Task: estimate the phonons alone in r2SCAN, at 300 K result for ZrTiN in Pmmn, #59.
Answer: mean free path of electrons at 300 K in r2SCAN, with any correction for spin-orbit coupling 3.4 nm and phonon-limited resistivity at 300 K in r2SCAN, with any correction for spin-orbit coupling 41.01 μΩ cm